alpha-Ti (P63/mmc); EAM (force field); unit cell volume (2 atoms) 35.74 Å³
CO2 (Cc); TPSS; cell volume 194.6 Å³; number of formula units Z 8
As₈Hf₂Lu₂Ni₃ (P4̄m2, tetragonal); PBE; cell volume V (15 atoms) 266.1 Å³; volume per atom 17.74 Å³
NV (P6₃mc, hexagonal); SCAN; cell volume V (Z = 2) 42.14 Å³
Ni₄RuSi₁₀ (R3̄m, rhombohedral); revPBE; unit cell volume (hexagonal axes, 45 atoms) 632.8 Å³
GaMgPd₄Zn₂ (P4/mmm, tetragonal); r2SCAN; volume of the unit cell (8 atoms) 115.6 Å³; volume per atom 14.45 Å³
BaInSiF (P4/nmm); PET-MAD-S 1.6 (machine-learned potential); cell volume 192.2 Å³; number of atoms in the cell 8; volume per atom 24.02 Å³
Li₇NbO₆ (P1, triclinic); r2SCAN; volume of the conventional unit cell (Z = 1) 124.7 Å³; volume per atom 8.910 Å³
AsISe (P2₁/c, monoclinic); HSE06; unit cell volume 413.4 Å³; number of atoms in the cell 12
Br₄Cs₂KLi (P4₂/mcm, tetragonal); r²SCAN+rVV10; cell volume 590.9 Å³; number of formula units Z 2; volume per atom 36.93 Å³
Co₅Cu₂ (R3̄m, rhombohedral); MEAM (force field); conventional cell volume (hexagonal axes) 238.2 Å³; number of atoms in the cell 21
MoNW (R3m, rhombohedral); PBEsol; volume of the unit cell (hexagonal axes) 106.5 Å³; number of formula units Z 3
AgPSr (P6₃/mmc, hexagonal); PBEsol; unit cell volume 135.1 Å³; number of formula units Z 2; volume per atom 22.51 Å³
AgAlF₆InTl (F4̄3m, cubic); LDA; unit cell volume 570.7 Å³; number of formula units Z 4; volume per atom 14.27 Å³
W2HfSnTe8 (C2/m); PBEsol; unit cell volume 687.0 Å³; number of atoms in the cell 24; volume per atom 28.62 Å³
MgGa2SnN4 (Fmm2); PET-OMAD-S (machine-learned potential); unit cell volume 403.1 Å³; number of atoms in the cell 32; volume per atom 12.60 Å³